Calculations on tetragonal magnesium telluride MgTe (P42/mnm, no. 136) (evaluated at temperature T = 300 K) with r2SCAN+rVV10 yield an ω at 50% κ_ph accumulation of 37 1/cm and an ω at 90% κ_ph accumulation of 80 1/cm.